Computed values

According to r2SCAN meta-GGA, Ag6Zn6Bi (space group Immm) has a hull distance of 31 meV/atom, an E_coh per atom of 2.19 eV/atom, a D(EF) of 0.26 per eV per atom, a bare linear specific-heat coefficient γb of 7.9 mJ/(mol K²), a D_calc of 9.48 g cm⁻³ and a DFT+SOC formation energy of -0.007 eV/atom.
According to r2SCAN meta-GGA, W2Co3Rh3 (space group P-6m2) has a hull distance of 86 meV/atom, an E_coh per atom of 5.87 eV/atom, a D(EF) of 0.56 per eV per atom, a bare linear specific-heat coefficient γb of 10.56 mJ/(mol K²), a D_calc of 13.59 g cm⁻³ and a DFT+SOC formation energy of -0.055 eV/atom.
At the r2SCAN meta-GGA level, SrAuZn2Ga (space group Imm2) shows a hull distance of 56 meV/atom, an E_coh per atom of 2.64 eV/atom, a D(EF) of 0.49 per eV per atom, a bare linear specific-heat coefficient γb of 5.80 mJ/(mol K²), a D_calc of 7.75 g cm⁻³ and a DFT+SOC formation energy of -0.449 eV/atom.
At the r2SCAN meta-GGA level, LaMgGe (space group Pnma) shows a hull distance of 10 meV/atom, an E_coh per atom of 3.88 eV/atom, a D(EF) of 0.39 per eV per atom, a bare linear specific-heat coefficient γb of 2.76 mJ/(mol K²) and a D_calc of 5.23 g cm⁻³.
According to r2SCAN meta-GGA, RhIr2 (space group P4/mmm) has a hull distance of 13 meV/atom, an E_coh per atom of 6.58 eV/atom, a D(EF) of 0.98 per eV per atom, a bare linear specific-heat coefficient γb of 6.90 mJ/(mol K²), a D_calc of 19.22 g cm⁻³ and a DFT+SOC formation energy of -0.024 eV/atom.
At the r2SCAN meta-GGA level, Zr4Fe3Al16 (space group P4/mmm) shows a hull distance of 79 meV/atom, an E_coh per atom of 4.48 eV/atom, a D(EF) of 0.36 per eV per atom, a bare linear specific-heat coefficient γb of 19.3 mJ/(mol K²) and a D_calc of 4.28 g cm⁻³.
According to r2SCAN meta-GGA, YCuIn3 (space group I4mm) has a hull distance of 76 meV/atom, an E_coh per atom of 3.39 eV/atom, a D(EF) of 0.20 per eV per atom, a bare linear specific-heat coefficient γb of 2.35 mJ/(mol K²) and a D_calc of 7.30 g cm⁻³.
According to r2SCAN meta-GGA, SrAg6Ga4 (space group P-6m2) has a hull distance of 71 meV/atom, an E_coh per atom of 2.91 eV/atom, a D(EF) of 0.36 per eV per atom, a bare linear specific-heat coefficient γb of 9.2 mJ/(mol K²) and a D_calc of 8.00 g cm⁻³.
At the r2SCAN meta-GGA level, TiFePt14 (space group P4/mmm) shows a hull distance of 37 meV/atom, an E_coh per atom of 5.88 eV/atom, a D(EF) of 1.01 per eV per atom, a bare linear specific-heat coefficient γb of 38.2 mJ/(mol K²), a D_calc of 19.51 g cm⁻³ and a DFT+SOC formation energy of -0.308 eV/atom.
According to r2SCAN meta-GGA, CoNi14As (space group Amm2) has a hull distance of 53 meV/atom, an E_coh per atom of 4.54 eV/atom, a D(EF) of 1.07 per eV per atom, a bare linear specific-heat coefficient γb of 40.5 mJ/(mol K²) and a D_calc of 9.24 g cm⁻³.
At the r2SCAN meta-GGA level, Cu4AgZn2 (space group Immm) shows a hull distance of 76 meV/atom, an E_coh per atom of 3.05 eV/atom, a D(EF) of 0.28 per eV per atom, a bare linear specific-heat coefficient γb of 4.69 mJ/(mol K²) and a D_calc of 8.86 g cm⁻³.
At the r2SCAN meta-GGA level, HfCuAl (space group Imma) shows a hull distance of 38 meV/atom, an E_coh per atom of 5.02 eV/atom, a D(EF) of 0.55 per eV per atom, a bare linear specific-heat coefficient γb of 3.87 mJ/(mol K²), a D_calc of 9.43 g cm⁻³ and a DFT+SOC formation energy of -0.404 eV/atom.
According to r²SCAN+rVV10, RbAgI3 (space group Cmc2_1) has a hull distance of 88 meV/atom, an E_coh per atom of 2.40 eV/atom, a D(EF) of 0.11 per eV per atom, a bare linear specific-heat coefficient γb of 1.25 mJ/(mol K²), a D_calc of 4.27 g cm⁻³ and a DFT+SOC formation energy of -0.719 eV/atom.
At the r2SCAN meta-GGA level, CaAu2Zn (space group R-3m) shows a hull distance of 50 meV/atom, an E_coh per atom of 3.19 eV/atom, a D(EF) of 0.38 per eV per atom, a bare linear specific-heat coefficient γb of 3.64 mJ/(mol K²), a D_calc of 9.78 g cm⁻³ and a DFT+SOC formation energy of -0.595 eV/atom.
At the r2SCAN meta-GGA level, Y3Ru2Ga4 (space group C2/m) shows a hull distance of 21 meV/atom, an E_coh per atom of 4.69 eV/atom, a D(EF) of 0.52 per eV per atom, a bare linear specific-heat coefficient γb of 11.07 mJ/(mol K²) and a D_calc of 6.89 g cm⁻³.
At the r2SCAN meta-GGA level, YNb2O6 (space group C2/m) shows a hull distance of 98 meV/atom, an E_coh per atom of 6.92 eV/atom, a D(EF) of 0.17 per eV per atom, a bare linear specific-heat coefficient γb of 3.51 mJ/(mol K²) and a D_calc of 5.03 g cm⁻³.
At the r2SCAN meta-GGA level, ScZn2 (space group P6_3/mmc) shows a hull distance of 18 meV/atom, an E_coh per atom of 2.71 eV/atom, a D(EF) of 0.75 per eV per atom, a bare linear specific-heat coefficient γb of 5.34 mJ/(mol K²) and a D_calc of 5.89 g cm⁻³.
At the r2SCAN meta-GGA level, LaMn2Si2B (space group P4/mmm) shows a hull distance of 111 meV/atom, an E_coh per atom of 4.81 eV/atom, a D(EF) of 0.30 per eV per atom, a bare linear specific-heat coefficient γb of 4.20 mJ/(mol K²) and a D_calc of 5.57 g cm⁻³.
At the r2SCAN meta-GGA level, Mg8NiGa2 (space group C2/m) shows a hull distance of 58 meV/atom, an E_coh per atom of 2.27 eV/atom, a D(EF) of 0.32 per eV per atom, a bare linear specific-heat coefficient γb of 8.4 mJ/(mol K²) and a D_calc of 3.07 g cm⁻³.
According to r2SCAN meta-GGA, TiNb2V2B6 (space group Cmmm) has a hull distance of 44 meV/atom, an E_coh per atom of 6.72 eV/atom, a D(EF) of 0.22 per eV per atom, a bare linear specific-heat coefficient γb of 5.6 mJ/(mol K²) and a D_calc of 6.18 g cm⁻³.
At the r2SCAN meta-GGA level, Mn3FeB4 (space group Pm) shows a hull distance of 3 meV/atom, an E_coh per atom of 5.31 eV/atom, a D(EF) of 0.36 per eV per atom, a bare linear specific-heat coefficient γb of 6.72 mJ/(mol K²) and a D_calc of 6.62 g cm⁻³.
At the r2SCAN meta-GGA level, Hf3RhO (space group Cmcm) shows a hull distance of 24 meV/atom, an E_coh per atom of 6.99 eV/atom, a D(EF) of 0.41 per eV per atom, a bare linear specific-heat coefficient γb of 4.80 mJ/(mol K²), a D_calc of 13.39 g cm⁻³ and a DFT+SOC formation energy of -1.512 eV/atom.
According to r2SCAN meta-GGA, Y14ScIn (space group P4/mmm) has a hull distance of 77 meV/atom, an E_coh per atom of 4.02 eV/atom, a D(EF) of 0.84 per eV per atom, a bare linear specific-heat coefficient γb of 31.7 mJ/(mol K²) and a D_calc of 4.58 g cm⁻³.
According to r2SCAN meta-GGA, La3CoAg (space group C2/m) has a hull distance of 67 meV/atom, an E_coh per atom of 3.95 eV/atom, a D(EF) of 0.72 per eV per atom, a bare linear specific-heat coefficient γb of 8.50 mJ/(mol K²) and a D_calc of 6.89 g cm⁻³.
According to r2SCAN meta-GGA, Ca2Ir4Ge3As (space group P-4m2) has a hull distance of 49 meV/atom, an E_coh per atom of 5.40 eV/atom, a D(EF) of 0.41 per eV per atom, a bare linear specific-heat coefficient γb of 9.7 mJ/(mol K²), a D_calc of 10.52 g cm⁻³ and a DFT+SOC formation energy of -0.669 eV/atom.
According to r2SCAN meta-GGA, Pd4BiAs (space group P21/m) has a hull distance of 83 meV/atom, an E_coh per atom of 3.85 eV/atom, a D(EF) of 0.44 per eV per atom, a bare linear specific-heat coefficient γb of 6.30 mJ/(mol K²), a D_calc of 11.3 g cm⁻³ and a DFT+SOC formation energy of -0.228 eV/atom.
According to r2SCAN meta-GGA, Ba3InAlSn2 (space group Imm2) has a hull distance of 9 meV/atom, an E_coh per atom of 3.35 eV/atom, a D(EF) of 0.36 per eV per atom, a bare linear specific-heat coefficient γb of 5.88 mJ/(mol K²), a D_calc of 5.04 g cm⁻³ and a DFT+SOC formation energy of -0.697 eV/atom.
At the r2SCAN meta-GGA level, CoNi2Be3 (space group Cmmm) shows a hull distance of 0.0 meV/atom, an E_coh per atom of 4.64 eV/atom, a D(EF) of 0.22 per eV per atom, a bare linear specific-heat coefficient γb of 3.18 mJ/(mol K²) and a D_calc of 6.56 g cm⁻³.
At the r2SCAN meta-GGA level, HfTiMn2 (space group Fm-3m) shows a hull distance of 101 meV/atom, an E_coh per atom of 4.42 eV/atom, a D(EF) of 1.35 per eV per atom, a bare linear specific-heat coefficient γb of 12.72 mJ/(mol K²), a D_calc of 8.57 g cm⁻³ and a DFT+SOC formation energy of -0.049 eV/atom.
According to r2SCAN meta-GGA, Fe5As (space group Cmmm) has a hull distance of 40 meV/atom, an E_coh per atom of 4.37 eV/atom, a D(EF) of 0.66 per eV per atom, a bare linear specific-heat coefficient γb of 9.36 mJ/(mol K²) and a D_calc of 7.97 g cm⁻³.
According to r2SCAN meta-GGA, Sr2In (space group P-62m) has a hull distance of 28 meV/atom, an E_coh per atom of 2.40 eV/atom, a D(EF) of 0.47 per eV per atom, a bare linear specific-heat coefficient γb of 3.30 mJ/(mol K²) and a D_calc of 3.94 g cm⁻³.
At the r2SCAN meta-GGA level, CoRhSe4 (space group P2_1/c) shows a hull distance of 7 meV/atom, an E_coh per atom of 3.80 eV/atom, a D(EF) of 0.24 per eV per atom, a bare linear specific-heat coefficient γb of 3.42 mJ/(mol K²) and a D_calc of 7.39 g cm⁻³.